cubic SnF3(110)/trigonal Te(10-10) junction; r2SCAN+rVV10; work of separation: 0.26 J/m2; smallest cross-interface atomic separation: 3.03 Å; interfacial dipole energy: 0.40 eV
Pnma CoB(210) on F-43m BN(100); r2SCAN+rVV10 (remark: this method failed a lab check: work of separation); work of separation: 3.00 J/m2
Pmn21 Cu2MgSiS4(110) on P63/mmc BaAgSb(10-12); r2SCAN+rVV10; work of separation: 0.709 J/m2; smallest cross-interface atomic separation: 2.60 Å; interfacial dipole energy: 0.673 eV
cubic TbHg(100)/K2NiF4-type Ba2ZrS4(001) junction; r2SCAN+rVV10 (remark: this method failed a lab check: work of separation); work of separation: 1.32 J/m2
rutile-type IrO2(100)/tetragonal CuAl2(211) junction; r2SCAN+rVV10; work of separation: 4.41 J/m2; smallest cross-interface atomic separation: 1.75 Å; work function of IrO2 minus that of CuAl2: 1.89 eV
P63/mmc Ta3AlC2(0001) on Fd-3m HfW2(111); r2SCAN+rVV10; work of separation: 6.74 J/m2; smallest cross-interface atomic separation: 2.82 Å; work function of Ta3AlC2 minus that of HfW2: -0.03 eV
TiSi2(001) (Fddd)/hexagonal Hf5Al3N(0001) junction; r2SCAN+rVV10; work of separation: 3.59 J/m2; smallest cross-interface atomic separation: 1.88 Å; work function of TiSi2 minus that of Hf5Al3N: 0.63 eV
tetragonal TiGa3(001)/tetragonal Ba2SnO4(001) junction; r2SCAN+rVV10 (remark: this method failed a lab check: work of separation); work of separation: 0.839 J/m2
hexagonal InGaO3(11-20)/cubic GeTe(100) junction; r2SCAN+rVV10; work of separation: 1.01 J/m2; smallest cross-interface atomic separation: 2.04 Å; interfacial dipole energy: -0.633 eV
MAX-phase V2GaC(0001)/orthorhombic YF3(010) junction; r2SCAN+rVV10 (remark: this method failed a lab check: work of separation); work of separation: 0.849 J/m2
orthorhombic TaVO5(010)/zircon-type ZrSiO4(100) junction; r2SCAN+rVV10; work of separation: 1.34 J/m2; smallest cross-interface atomic separation: 1.97 Å; interfacial dipole energy: 0.02 eV
413 MAX phase AlTi4N3(0001)/face-centered cubic Th(100) junction; r2SCAN+rVV10; work of separation: 3.27 J/m2; smallest cross-interface atomic separation: 2.82 Å; work function of AlTi4N3 minus that of Th: 1.31 eV
body-centered cubic Mo(100)/palmierite-type Ba3V2O8(01-12) junction; r2SCAN+rVV10 (remark: this method failed a lab check: work of separation); work of separation: 1.31 J/m2
Fm-3m NiSi2(110) on I-43d Bi4Ge3O12(110); r2SCAN+rVV10 (remark: this method failed a lab check: work of separation); work of separation: 1.14 J/m2
cubic ZnS(110)/rhombohedral NaHoS2(10-14) junction; r2SCAN+rVV10; work of separation: 0.752 J/m2; smallest cross-interface atomic separation: 2.44 Å; interfacial dipole energy: 1.39 eV
R-3c Al2O3(0001) on Pnnm FeP2(010); r2SCAN+rVV10; work of separation: 0.681 J/m2; smallest cross-interface atomic separation: 2.44 Å; interfacial dipole energy: -0.0480 eV